Simulation summary

* MnTi(BO3)2 (space group R-3): r2SCAN+U magnetic moment 0.00 μB/formula unit
* CaAlB3O7 (space group P3m1): r2SCAN magnetic moment 0.00 μB/formula unit
* LaFe2C2 (space group Fddd): r2SCAN magnetic moment 0.00 μB/formula unit
* ScMn2P2 (space group I4/mmm): r2SCAN magnetic moment 4.51 μB/formula unit